First-principles data

Al<sub>0.6</sub>Si<sub>0.4</sub>O<sub>1.03</sub>N<sub>0.44</sub>–GaN interface by r²SCAN (remark: a learned potential made the glass) -> insulator density 2.58 g/cm³, insulator's optical permittivity 2.73
amorphous Mg0.5Y0.5O1.07N0.12 on 4H-SiC by r²SCAN (remark: a learned potential made the glass) -> insulator density 4.12 g/cm³, insulator's optical permittivity 3.66
Be<sub>0.5</sub>Hf<sub>0.5</sub>O<sub>0.91</sub>N<sub>0.39</sub>–1L MoS<sub>2</sub> interface by r²SCAN (remark: a learned potential made the glass; this method failed its lab check) -> insulator density 7.289 g/cm³, insulator's optical permittivity 4.401
Ga<sub>0.7</sub>Si<sub>0.3</sub>O<sub>1.65</sub>–4H-SiC interface by r²SCAN (remark: a learned potential made the glass) -> insulator density 3.774 g/cm³, insulator's optical permittivity 2.767